DFT results

## wollastonite-type calcium metagermanate, conduction electrons
HSE06+SOC results
thermoelectric power at 600 K and a carrier density of 1e+18 cm⁻³: -482 μV/K
thermoelectric power at 600 K and a carrier density of 1e+19 cm⁻³: -287 μV/K
thermoelectric power at 600 K and a carrier density of 1e+20 cm⁻³: -116 μV/K

## monoclinic F$_{2}$O$_{4}$PbS (P2$_{1}$/c)
hybrid DFT (HSE06) results
computed direct gap E$_{g}$^dir: 2.89 eV

## cubic praseodymium monoxide (PrO) (Fm$\bar{3}$m)
DFT (r2SCAN) results
mean atoms-in-molecules (AIM) charge on Pr: 1.53 e
mean atoms-in-molecules (AIM) charge on O: -1.53 e

## RbBaLuIrO6 (F-43m)
DFT (r2SCAN) results
maximum local magnetic moment: 1.09 μB
saturation magnetization: 0.00 T
E(lowest non-FM order) − E(FM): -86.2 meV per magnetic atom

## monoclinic F$_{13}$K$_{5}$Pb$_{2}$ (C2/m)
DFT (r2SCAN) results
computed SOC-corrected minimum direct gap: 3.57 eV

## monoclinic Hf$_{3}$N$_{7}$Ta$_{4}$ (C2/m)
DFT (LDA) results
N(E) within ~0.4 eV of E$_{F}$: 0.267 states/eV per atom

## tetragonal BaGaPd$_{2}$Sn (P4/nmm)
DFT (r2SCAN) results
Ba 5d projected DOS at the Fermi level (states/eV per Ba atom): 0.37
Pd 4d projected DOS at the Fermi level (states/eV per Pd atom): 0.19
Ga 4s projected DOS at the Fermi level (states/eV per Ga atom): 0.063
Ga 4p projected DOS at the Fermi level (states/eV per Ga atom): 0.45
Sn 5s projected DOS at the Fermi level (states/eV per Sn atom): 0.053
Sn 5p projected DOS at the Fermi level (states/eV per Sn atom): 0.50

## monoclinic Bi$_{5}$SbSc$_{6}$ (C2/m)
r2SCAN+rVV10 results
interband ε$_{2}$ at 3 eV: 16
interband ε$_{2}$ at 5 eV: 8.1